Simulation summary

BiO6SbZn2 (space group R3, rhombohedral) | DFT (r2SCAN) | energy above hull 60 meV/atom | cohesive energy 3.99 eV/atom | density 7.02 g/cm³ | formation energy with spin-orbit coupling -1.448 eV/atom
C17H16OS (space group P-1, triclinic) | r2SCAN+rVV10 | energy above hull 154 meV/atom | cohesive energy 5.05 eV/atom | density 1.37 g/cm³
S2SeSr (space group C2/c, monoclinic) | r2SCAN+rVV10 | energy above hull 99 meV/atom | cohesive energy 3.85 eV/atom | density 3.49 g/cm³
alpha-aluminium orthophosphate | DFT (r2SCAN) | energy above hull 0.0 meV/atom | cohesive energy 5.92 eV/atom | density 2.61 g/cm³ [experimental value: density 2.62 g/cm³ (berlinite, calculated from X-ray cell)]